Within r²SCAN+SOC, Fr2TlInI6 (Fm-3m) is found to have a conventional cell volume of 1939 Å³ and a number of formula units Z of 4. Within SevenNet-l3i5 (machine-learned potential), Pb$_3$Sn$_2$GeTe$_6$ (P1, triclinic) is found to have a unit cell volume of 400.8 Å³ and a number of atoms in the cell of 12. K2TlBrF4 (P4/mmm) was studied in r²SCAN, where its unit-cell volume equals 148.2 Å³ and its number of atoms in the cell equals 8. Ni$_2$LuSi$_2$ (I4/mmm, tetragonal) was studied in PBEsol, where its unit cell volume (Z = 2) equals 140.8 Å³.